Computed values

Crystal  Symmetry  Theory  Result
rhombohedral KNiP3O9  R3, No. 146  r²SCAN  unit cell volume (hexagonal axes, Z = 3) 613.6 Å³
orthorhombic Co3Si  Cmcm, No. 63  r²SCAN  unit-cell volume 167.7 Å³; number of atoms in the cell 16